Simulation summary

Calculations on Ho2 Ru2 Sc1 Si3 (space group C2/m, monoclinic) with r2SCAN yield a shear modulus of 73 GPa and a modulus of elasticity in tension of 183 GPa.
Calculations on Bi1 Hf2 Ir1 Pt1 Sn1 (space group Pmm2, orthorhombic) with r2SCAN yield a shear modulus of 67 GPa and a modulus of elasticity in tension of 175 GPa.